First-principles data

Task: estimate the r²SCAN result for the nitrogen–nitrogen complex (N_O–N_O) in cubic Cu2O (copper(I) oxide) (Pn-3m).
Answer: binding energy (positive means attraction) for N_O× + N_O× ⇌ (N_O–N_O)× 0.12 eV, binding energy (positive means attraction) for N_O′ + N_O× ⇌ (N_O–N_O)′ 0.07 eV and binding energy (positive means attraction) for N_O′ + N_O′ ⇌ (N_O–N_O)′′ -0.36 eV

Task: estimate the HSE result for monoclinic K2Sc2UTe6 (C2/m).
Answer: calculated band-gap energy 1.6 eV

Q: What does r²SCAN give for rhombohedral InTiSe2 (R-3m)?
A: The unscreened plasma frequency is 4.14 eV, the rms band velocity at the Fermi level is 5.32 ×10⁵ m/s, the resistivity–mean free path product (ρλ) is 17.2 ×10⁻¹⁶ Ω m², the minimum unscreened plasma frequency is 2.13 eV, the max. plasma freq. is 4.84 eV and the resistivity × MFP along the best axis is 13.2 ×10⁻¹⁶ Ω m².

Q: What does r2SCAN+rVV10 give for non-crystalline Zr–Ba–O–N (34.8 at.% Zr, 3.9 at.% Ba, 36.8 at.% O and 24.5 at.% N) (remark: a learned potential made the glass)?
A: The 300 K min. thermal conductivity (Cahill-Pohl) is 0.99 W/m-K, the high-temperature limit of the Cahill-Pohl minimum thermal conductivity is 1.1 W/m-K, the longitudinal sound velocity is 5.73 km s⁻¹ and the transverse acoustic velocity is 3.02 km s⁻¹.